KMnOCl2 (space group I4/mcm) | r2SCAN+U | ΔHf: -1.8 eV per atom
Ni2CuSn (space group Fm-3m) | DFT-r2SCAN | ΔHf: -0.1 eV per atom